r2SCAN run on MoNi2Zn (P4/mmm) finished: conventional cell volume (4 atoms) = 48.91 Å³, volume per atom = 12.23 Å³
GFN1-xTB (tight binding) run on In2Al3As3P2 (R3m) finished: unit cell volume (hexagonal axes) = 697.3 Å³, number of atoms in the cell = 30
HSE06 run on high-temperature barium germanate finished: volume of the conventional unit cell = 344.2 Å³, number of atoms in the cell = 20, volume per atom = 17.21 Å³
rVV10 run on Sn2Se3Te (Pm) (remark: doubtful: it relaxed to a cell whose proportions differ from the given one's by over 8%) finished: volume of the conventional unit cell = 170.7 Å³, number of formula units Z = 1
Hartree-Fock run on scheelite-type lutetium arsenate finished: volume of the conventional unit cell = 275.7 Å³, number of atoms in the cell = 24
r2SCAN run on Ca2Pd4Ge3 (Cmcm) finished: unit cell volume = 708.5 Å³, number of atoms in the cell = 36
LDA run on BiIn2GaO6 (R3) finished: volume of the unit cell (hexagonal axes) = 367.2 Å³, number of formula units Z = 3, volume per atom = 12.24 Å³
HSE06 run on LiNaPb2Br4Cl2 (P1) finished: unit cell volume = 308.0 Å³, number of atoms in the cell = 10
PBEsol run on wurtzite gallium antimonide (P63mc) finished: unit cell volume (Z = 2) = 114.0 Å³
r2SCAN run on Ca8B3N8 (C2/m) finished: conventional cell volume (38 atoms) = 545.7 Å³, volume per atom = 14.36 Å³
MACE-MPA-0 (machine-learned potential) run on In3Ga2P4As (R3m) finished: unit cell volume (hexagonal axes, 30 atoms) = 749.8 Å³
PBE run on zircon-type lutetium orthovanadate finished: unit cell volume = 314.7 Å³, number of atoms in the cell = 24